Simulation summary

When interstitial Mg in GaAl3O6 [R-3] is calculated with the study of a defect (r2SCAN, against HSE06's band edges, with one trapped carrier's self-interaction removed), the defect formation energy at mid-gap under the most favorable growth conditions is 3.50 eV and the energy to form the interstitial from its elemental reservoir at a mid-gap Fermi level is 0.47 eV.

We ran the study of a defect (r2SCAN, against HSE06's band edges) on Ag on Zn's site in HgZn3O4 [Pmn21] and found that its defect formation energy at mid-gap under the most favorable growth conditions is 1.46 eV and its formation energy of the defect on its preferred site (Fermi level at midgap, most favourable chemical potentials) is 1.46 eV.

When chlorine at an interstitial site in CaLaAl₃O₇ [No. 4] is calculated with the study of a defect (r2SCAN, against HSE06's band edges), the defect formation energy at mid-gap under the most favorable growth conditions is 2.44 eV and the interstitial incorporation energy of chlorine from its elemental phase, with the Fermi level at the centre of the band gap is 0.73 eV.

We ran the study of a defect (r2SCAN, against HSE06's band edges) on gallium substituting for arsenic in Be₂Ge₂As₃P [No. 5] and found that its defect formation energy at mid-gap under the most favorable growth conditions is 1.91 eV and its formation energy of the defect on its preferred site (Fermi level at midgap, most favourable chemical potentials) is 1.91 eV.

When Mo on Ag's site in Ag2HgSiTe4 [I-42m] is calculated with the study of a defect (r2SCAN+rVV10, against HSE06's band edges), the defect formation energy at mid-gap under the most favorable growth conditions is 2.91 eV.

We ran the study of a defect (r2SCAN, against HSE06's band edges) on hydrogen at an interstitial site in tetragonal AgO and found that its defect formation energy at mid-gap under the most favorable growth conditions is 0.44 eV.

When silver substituting for titanium in Zn₂Ti₃O₈ [No. 186] is calculated with the study of a defect (r2SCAN, against HSE06's band edges), the defect formation energy at mid-gap under the most favorable growth conditions is 2.61 eV.

When zinc substituting for gallium in Li₃Ag₂AuGa₄Al₂O₁₂ [No. 12] is calculated with the study of a defect (r2SCAN, against HSE06's band edges), the defect formation energy at mid-gap under the most favorable growth conditions is -0.06 eV.